DFT results

- SbTeBr (103) (No. 62): r2SCAN+rVV10 (remark: perhaps lowered by a distortion) surface energy 0.26 J/m²
- In4SbSe3 (100) (No. 139): r2SCAN+rVV10 surface energy 0.43 J/m²